compound	symmetry	theory	result
NiPdCoFe3	Amm2	DFT (PBE)	unit cell volume 146.5 Å³; number of atoms in the cell 12; volume per atom 12.21 Å³
TiCo5Bi	P3	r2SCAN meta-GGA	cell volume V (Z = 8) 786.2 Å³; volume per atom 14.04 Å³
GeS2	P42/nmc	r2SCAN+rVV10	cell volume V (6 atoms) 133.3 Å³
Cu3Hf	Pm-3m	r2SCAN meta-GGA	unit cell volume 57.88 Å³; number of formula units Z 1
Cu2Si	Fm-3m	PET-OMat-S (machine-learned potential)	unit cell volume 168.8 Å³; number of atoms in the cell 12
Ga2Zn2CdO6	R3m	MACE-MPA-0+D3(BJ) (machine-learned potential)	conventional cell volume (hexagonal axes) 396.9 Å³; number of atoms in the cell 33; volume per atom 12.03 Å³
Li2BaGeS4	I-42m	DFT (PBEsol)	unit cell volume (16 atoms) 352.4 Å³
Ta5Si	Cmmm	r2SCAN meta-GGA	unit-cell volume (12 atoms) 207.1 Å³
GaCrS3	Cmc2_1	r2SCAN+rVV10	cell volume (Z = 4) 384.6 Å³
SnZrO4	Cmmm	DFT-LDA	unit-cell volume 147.2 Å³; number of atoms in the cell 12
PdAuSn8	C222	PET-OMat-S (machine-learned potential)	cell volume V (Z = 2) 514.0 Å³
TaV3Te8	R-3m	r2SCAN+D3(BJ)	unit cell volume (hexagonal axes) 971.9 Å³; number of formula units Z 3
Ta5ZrSi4	P4/m	PET-OMat-S (machine-learned potential)	conventional cell volume 162.7 Å³; number of formula units Z 1
Sr2ScOsO6	I4/m	r2SCAN meta-GGA	cell volume 511.2 Å³; number of formula units Z 4
vacancy-ordered double perovskite SnCs2Cl6	Fm-3m	LAK	cell volume V (36 atoms) 1116 Å³
Ta4TiHf	F-43m	DFT (PBEsol)	cell volume V (24 atoms) 453.8 Å³
CsSnBr3	R-3c	HSE06 hybrid DFT	conventional cell volume (hexagonal axes) 1196 Å³; number of atoms in the cell 30; volume per atom 39.86 Å³
La2Si2O7	P2_1/c	HSE06 hybrid DFT	unit-cell volume (Z = 4) 576.8 Å³; volume per atom 13.11 Å³
La2AgO4	I4/mmm	r2SCAN meta-GGA	unit cell volume 213.5 Å³; number of formula units Z 2; volume per atom 15.25 Å³
Fe4CdB4Pb	Cmmm	PET-OMat-S (machine-learned potential)	cell volume V 225.2 Å³; number of formula units Z 2
In3ScS6	C2/m	r2SCAN+rVV10	volume of the conventional unit cell 442.2 Å³; number of atoms in the cell 20
SnCu3	P6_3/mmc	PET-OMat-S (machine-learned potential)	volume of the conventional unit cell 116.0 Å³; number of formula units Z 2; volume per atom 14.50 Å³
Fe3Ru3Ti2HfGe3	Imm2	r2SCAN+rVV10	unit-cell volume (24 atoms) 316.7 Å³
Mo	Im-3m	PBEsol+SOC	unit cell volume 30.76 Å³; number of atoms in the cell 2
Ga4Pt2Pd2La3	Immm	PET-MAD-S 1.6 (machine-learned potential)	cell volume (22 atoms) 472.2 Å³
PtTeCl	P2_1/c	r2SCAN+D4	cell volume V (Z = 4) 309.6 Å³
YKFr2Br6	Fm-3m	DFT (PBEsol)	unit-cell volume 1588 Å³; number of formula units Z 4
Hg3CdSe4	I-42m	PET-OMat-S (machine-learned potential)	volume of the conventional unit cell (16 atoms) 489.6 Å³; volume per atom 30.60 Å³
Hg4SnSe4Te	I-4m2	MACE-MPA-0 (machine-learned potential)	unit cell volume (20 atoms) 678.7 Å³; volume per atom 33.93 Å³
AlHf4AsN2	P-6m2	MS-B86bl	conventional cell volume 123.1 Å³; number of formula units Z 1
CdI2-type HfS2	-	MACE-MPA-0+D3(BJ) (machine-learned potential)	unit cell volume 64.77 Å³; number of formula units Z 1; volume per atom 21.59 Å³
TiHf2GeSi4	Pm	DFT (PBE)	unit cell volume (8 atoms) 135.0 Å³; volume per atom 16.88 Å³